{"formula": "NaCaYF6", "sg": "P3", "xc": "r²SCAN", "cell volume (9 atoms) [Å³]": 109.0}
{"formula": "LiGaSi", "sg": "F-43m", "xc": "r²SCAN", "conventional cell volume [Å³]": 201.0, "number of atoms in the cell": 12}